Calculated properties

Task: estimate the rigid-ion Morse (force field) result for scheelite ZrGeO4.
Answer: unit cell volume 252.9 Å³ and number of formula units Z 4

Task: estimate the r²SCAN result for CaPdCu3Bi (R3m).
Answer: unit cell volume (hexagonal axes, 18 atoms) 304.2 Å³

Q: What does r²SCAN+SOC give for CaAu4P2 (R-3m)?
A: The conventional cell volume (hexagonal axes) is 397.2 Å³, the number of atoms in the cell is 21 and the volume per atom is 18.91 Å³.

Q: What does PET-OMAD-S (machine-learned potential) give for TiTaGe2Si2 (F222)?
A: The unit cell volume (Z = 4) is 357.1 Å³.

Q: What does GGA-PBEsol give for NaAu7O4 (C2/m)?
A: The unit cell volume is 418.8 Å³ and the number of formula units Z is 2.

Q: What does GGA-PBEsol give for CoGe (Pm-3m)?
A: The volume of the conventional unit cell (2 atoms) is 23.96 Å³.

Q: What does GGA-PBEsol give for Ta6C5 (C2/m)?
A: The unit cell volume (22 atoms) is 260.3 Å³.

Task: estimate the r²SCAN result for Ta2FeCoRh2Zn2 (P-4m2).
Answer: volume of the unit cell 110.7 Å³ and number of atoms in the cell 8

Q: What does HSEsol give for In2O(PO4) (P-1)?
A: The cell volume V is 195.7 Å³, the number of formula units Z is 2 and the volume per atom is 12.23 Å³.

Task: estimate the rev-vdW-DF2 result for In3RhS6 (Fdd2).
Answer: volume of the conventional unit cell (80 atoms) 1734 Å³

Task: estimate the r²SCAN result for Sn5STe4 (R3m).
Answer: cell volume V (hexagonal axes) 936.0 Å³, number of formula units Z 3 and volume per atom 31.20 Å³

Task: estimate the r²SCAN+D4 result for NbOF3 (P212121).
Answer: cell volume V (Z = 4) 262.0 Å³ and volume per atom 13.10 Å³